Calculated properties

Compound & Space group & Theory & Result \\
\hline
orthorhombic Cs2SO4 & Pnma & PET-OMat (a learned potential that was trained on PBE), at its own relaxed structure and not DFT's & unit-cell volume (28 atoms) 597.5 Å³ \\
Sr6Bi2O11 & P1 & r²SCAN & cell volume (38 atoms) 619.4 Å³; volume per atom 16.30 Å³ \\
orthorhombic InGaPSb & Pmm2 & MACE-MPA-0 (machine-learned potential) & volume of the conventional unit cell 112.0 Å³; number of formula units Z 1; volume per atom 28.00 Å³ \\
hexagonal AlBN2 & P-6m2 & vdW-DF-cx & unit cell volume 50.62 Å³; number of atoms in the cell 4 \\
trigonal Al4PAsSb2 & P3m1 & GGA-PBEsol & volume of the conventional unit cell (8 atoms) 201.7 Å³ \\
LiIrF6 & R-3 & vdW-DF-cx & volume of the conventional unit cell (hexagonal axes) 303.1 Å³; number of formula units Z 3 \\
K3Bi4Se8 & R-3m & r²SCAN+rVV10 & cell volume (hexagonal axes, Z = 3) 1413 Å³; volume per atom 31.39 Å³ \\
hexagonal TiW2N3 & P-6m2 & GGA-PBEsol & cell volume 59.08 Å³; number of atoms in the cell 6 \\